Computed values

## SrLa2YIr (space group P4/mmm)
r²SCAN results
states at the Fermi level: 0.98 per eV per atom

## ZnPdYGe2 (space group I-4m2)
r²SCAN results
states at the Fermi level: 0.20 per eV per atom

## TaMoN (space group P4/nmm)
r²SCAN results
states at the Fermi level: 0.23 per eV per atom

## InY6S4 (space group Cmcm)
r²SCAN results
states at the Fermi level: 0.44 per eV per atom

## Tb3Ag3Ga8 (space group Immm)
r²SCAN results
states at the Fermi level: 0.20 per eV per atom

## ZrHf2Ge (space group Cmcm)
r²SCAN results
states at the Fermi level: 0.69 per eV per atom

## Mg3Ni2Ga9 (space group Immm)
r²SCAN results
states at the Fermi level: 0.23 per eV per atom

## RuNi5Cr2 (space group Immm)
r²SCAN results
states at the Fermi level: 0.96 per eV per atom